Simulation summary

| Formula | Symmetry | Functional | Remark | Result | lab value |
|---|---|---|---|---|---|
| BaSrCoO₄ | P2₁/m | r2SCAN+U and HSE06 | has imaginary modes | high-frequency dielectric constant ε_∞ 3.69; index of refraction 1.92; birefringence magnitude 0.049; normal-incidence reflectance below the band gap 0.099; optical polarizability 13.2 Å³ per formula unit; wavenumber of the highest-lying longitudinal polar phonon 731 cm-1 | - |
| CuGaF₅ | Immm | HSE06 | - | high-frequency dielectric constant ε_∞ 2.22; index of refraction 1.49; birefringence magnitude 0.038; normal-incidence reflectance below the band gap 0.039; optical polarizability 5.92 Å³ per formula unit | - |
| ZnCrTiS₄ | Imma | HSE06 | - | high-frequency dielectric constant ε_∞ 7.56; index of refraction 2.75; birefringence magnitude 0.042; normal-incidence reflectance below the band gap 0.218; optical polarizability 21.1 Å³ per formula unit | - |
| La2SeF4 | R-3m | HSE06 | - | high-frequency dielectric constant ε_∞ 3.90; index of refraction 1.98; birefringence magnitude 0.082; normal-incidence reflectance below the band gap 0.107; optical polarizability 13.8 Å³ per formula unit | - |
| Ba₂Sc₂O₅ | Pbam | r2SCAN | - | high-frequency dielectric constant ε_∞ 4.10; frequency of the lowest Γ-point optical mode 72 cm-1; highest zone-centre vibrational frequency including the LO shift 730 cm-1 | - |
| Na2SnF6 | P42/mnm | r2SCAN | - | high-frequency dielectric constant ε_∞ 1.90; lattice contribution to the permittivity ε_latt 2.51; index of refraction 1.38; birefringence magnitude 0.010; normal-incidence reflectance below the band gap 0.025; optical polarizability 7.06 Å³ per formula unit | - |
| BaMg₂V₂O₈ | R3̄ | r2SCAN | - | high-frequency dielectric constant ε_∞ 3.52; lattice contribution to the permittivity ε_latt 6.84; index of refraction 1.88; birefringence magnitude 0.007; normal-incidence reflectance below the band gap 0.093; optical polarizability 18.2 Å³ per formula unit | - |
| EuHCl | P4/nmm | HSE06 | - | high-frequency dielectric constant ε_∞ 3.96; index of refraction 1.99; birefringence magnitude 0.026; normal-incidence reflectance below the band gap 0.110; optical polarizability 6.61 Å³ per formula unit | - |
| polar Dion–Jacobson phase CsNdNb₂O₇ | - | r2SCAN | - | high-frequency dielectric constant ε_∞ 4.19; lattice contribution to the permittivity ε_latt 18.9; index of refraction 2.05; birefringence magnitude 0.145; normal-incidence reflectance below the band gap 0.118; optical polarizability 20.8 Å³ per formula unit | - |
| La3AgO6 | P2/m | HSE06 | - | high-frequency dielectric constant ε_∞ 4.73; index of refraction 2.17; birefringence magnitude 0.352; normal-incidence reflectance below the band gap 0.137; optical polarizability 20.5 Å³ per formula unit | - |
| Li₃AlGeO₅ | Pna2₁ | r2SCAN | - | high-frequency dielectric constant ε_∞ 2.77; lattice contribution to the permittivity ε_latt 3.37; index of refraction 1.66; birefringence magnitude 0.023; normal-incidence reflectance below the band gap 0.062; optical polarizability 9.14 Å³ per formula unit | - |
| SrCO3 | P21/m | r2SCAN | - | high-frequency dielectric constant ε_∞ 2.62; lattice contribution to the permittivity ε_latt 4.67; index of refraction 1.62; birefringence magnitude 0.177; normal-incidence reflectance below the band gap 0.056; optical polarizability 5.58 Å³ per formula unit | SrCO3 (Pnma): refractive index 1.61 (at 589 nm); SrCO3 (strontianite, Pnma): size of the birefringence 0.148 (at 589 nm, gamma minus alpha) |
| AgHg₂BS₄ | Pmn2₁ | r2SCAN | - | high-frequency dielectric constant ε_∞ 8.05; lattice contribution to the permittivity ε_latt 10.2; index of refraction 2.84; birefringence magnitude 0.146; normal-incidence reflectance below the band gap 0.229; optical polarizability 27.9 Å³ per formula unit | - |
| Er2Ti2O7 | Fd-3m | r2SCAN | - | high-frequency dielectric constant ε_∞ 5.40; index of refraction 2.32; birefringence magnitude 0.000; normal-incidence reflectance below the band gap 0.159; optical polarizability 17.9 Å³ per formula unit | - |
| langasite-type Ba₃Ga₂Ge₄O₁₄ | - | r2SCAN | - | high-frequency dielectric constant ε_∞ 3.41; lattice contribution to the permittivity ε_latt 6.83; index of refraction 1.85; birefringence magnitude 0.005; normal-incidence reflectance below the band gap 0.089; optical polarizability 34.3 Å³ per formula unit | - |
| CsY(BH₄)₄ | I4₁/a | HSE06 | - | high-frequency dielectric constant ε_∞ 2.34; index of refraction 1.53; birefringence magnitude 0.007; normal-incidence reflectance below the band gap 0.044; optical polarizability 19.7 Å³ per formula unit | - |
| Ti₅O₉ | P1 | HSE06 | - | high-frequency dielectric constant ε_∞ 6.53; index of refraction 2.56; birefringence magnitude 0.315; normal-incidence reflectance below the band gap 0.191; optical polarizability 23.2 Å³ per formula unit | - |
| Al2CO | Pna21 | HSE06 | - | high-frequency dielectric constant ε_∞ 4.82; index of refraction 2.20; birefringence magnitude 0.050; normal-incidence reflectance below the band gap 0.140; optical polarizability 5.95 Å³ per formula unit | Al2CO (hexagonal, P63mc): refractive index 2.11 (at 589 nm, in the basal plane) |
| CoPd2F9 | C2 | HSE06 | - | high-frequency dielectric constant ε_∞ 9.55; index of refraction 3.09; birefringence magnitude 2.181; normal-incidence reflectance below the band gap 0.261; optical polarizability 26.5 Å³ per formula unit | - |
| cubic gallium arsenide | - | PBEsol | - | high-frequency dielectric constant ε_∞ 14.3 | electronic permittivity 10.9 (300 K) |
| Y₂SnTe₄ | C2/m | r2SCAN and r2SCAN+rVV10 | - | high-frequency dielectric constant ε_∞ 10.9; lattice contribution to the permittivity ε_latt 19.3; index of refraction 3.31; birefringence magnitude 0.328; normal-incidence reflectance below the band gap 0.287; optical polarizability 45.0 Å³ per formula unit | - |
| CaCu₃Sn₄O₁₂ | Im3̄ | r2SCAN and HSE06 | - | high-frequency dielectric constant ε_∞ 4.24; lattice contribution to the permittivity ε_latt 14.0; index of refraction 2.06; birefringence magnitude 0.000; normal-incidence reflectance below the band gap 0.120; optical polarizability 27.9 Å³ per formula unit | - |
| BaDy₂NiO₅ | Immm | HSE06 | - | high-frequency dielectric constant ε_∞ 4.13; index of refraction 2.03; birefringence magnitude 0.035; normal-incidence reflectance below the band gap 0.116; optical polarizability 15.0 Å³ per formula unit | - |
| Rb4In2S5 | P-1 | r2SCAN and r2SCAN+rVV10 | - | high-frequency dielectric constant ε_∞ 3.68; lattice contribution to the permittivity ε_latt 7.00; index of refraction 1.92; birefringence magnitude 0.132; normal-incidence reflectance below the band gap 0.099; optical polarizability 38.6 Å³ per formula unit | - |